DFT results

According to hybrid DFT (HSE06), a Mg antisite on the Ti site (Mg_Ti) in Mg₂Ti₃O₈ (#186) has a (0/-1) thermodynamic transition level above the valence band edge of 1.20 eV, a (0/-1) thermodynamic transition level below the conduction band edge of 3.20 eV, a (-1/-2) thermodynamic transition level above the valence band edge of 1.50 eV and a (-1/-2) thermodynamic transition level below the conduction band edge of 2.89 eV.